compound; space group; theory; result
La2Ni4RhSb3; P-4m2; r²SCAN; "Bader volume averaged over La sites 21.4 Å³; Bader volume averaged over Ni sites 14.8 Å³; Bader volume averaged over Rh sites 20.0 Å³; Bader volume averaged over Sb sites 23.4 Å³"
Ca₃AuSn₃Ge₂; P6̄2m, #189; r²SCAN; "Bader volume averaged over Ca sites 14.7 Å³; Bader volume averaged over Au sites 26.8 Å³; Bader volume averaged over Sn sites 28.9 Å³; Bader volume averaged over Ge sites 32.0 Å³"
ZrMn₄B₂; Cmmm, #65; r²SCAN; "Bader volume averaged over Zr sites 12.5 Å³; Bader volume averaged over Mn sites 11.7 Å³; Bader volume averaged over B sites 11.1 Å³"
Hf₃ZnGa₃; C2/m, #12; r²SCAN; "Bader volume averaged over Hf sites 16.1 Å³; Bader volume averaged over Zn sites 16.1 Å³; Bader volume averaged over Ga sites 19.8 Å³"
AgAu₄Bi; P6/mmm, #191; r²SCAN; "Bader volume averaged over Ag sites 16.9 Å³; Bader volume averaged over Au sites 20.2 Å³; Bader volume averaged over Bi sites 21.1 Å³"
Li3Tl3PtO8; R-3m; r²SCAN; "Bader volume averaged over Li sites 3.4 Å³; Bader volume averaged over Tl sites 16.3 Å³; Bader volume averaged over Pt sites 12.0 Å³; Bader volume averaged over O sites 14.1 Å³"
ScHf; Pmmn, #59; r²SCAN; "Bader volume averaged over Sc sites 14.9 Å³; Bader volume averaged over Hf sites 31.6 Å³"
CrP₂O₇; C2/c, #15; r²SCAN+U; "Bader volume averaged over Cr sites 6.8 Å³; Bader volume averaged over P sites 2.7 Å³; Bader volume averaged over O sites 14.2 Å³"
SrPtP; Pmc2₁, #26; r²SCAN; "Bader volume averaged over Sr sites 18.2 Å³; Bader volume averaged over Pt sites 25.4 Å³; Bader volume averaged over P sites 21.7 Å³"
V₂Se₉; C2/c, #15; r²SCAN+rVV10; "Bader volume averaged over V sites 9.5 Å³; Bader volume averaged over Se sites 27.8 Å³"
C₁₅H₆F₃NO₆S; P1̄, #2; r²SCAN+rVV10; "Bader volume averaged over C sites 9.0 Å³; Bader volume averaged over H sites 5.2 Å³; Bader volume averaged over O sites 16.0 Å³; Bader volume averaged over N sites 20.9 Å³; Bader volume averaged over S sites 5.3 Å³; Bader volume averaged over F sites 15.3 Å³"
Mg₂CuN; Cmcm, #63; r²SCAN; "Bader volume averaged over Mg sites 5.6 Å³; Bader volume averaged over Cu sites 22.8 Å³; Bader volume averaged over N sites 20.0 Å³"
RaSr₃Br₈; I4/mmm, #139; r²SCAN+rVV10; "Bader volume averaged over Ra sites 30.6 Å³; Bader volume averaged over Sr sites 20.0 Å³; Bader volume averaged over Br sites 39.2 Å³"
Tl₈USe₆; R3̄, #148; r²SCAN+rVV10; "Bader volume averaged over Tl sites 32.5 Å³; Bader volume averaged over U sites 21.5 Å³; Bader volume averaged over Se sites 32.0 Å³"
Y₂ZnRhO₆; P2₁/c, #14; r²SCAN; "Bader volume averaged over Y sites 12.0 Å³; Bader volume averaged over Zn sites 8.2 Å³; Bader volume averaged over Rh sites 10.7 Å³; Bader volume averaged over O sites 11.9 Å³"
Mg(HSO4)2·H2O; P21/c; r²SCAN+rVV10; "Bader volume averaged over Mg sites 4.6 Å³; Bader volume averaged over H sites 1.7 Å³; Bader volume averaged over S sites 3.5 Å³; Bader volume averaged over O sites 15.3 Å³"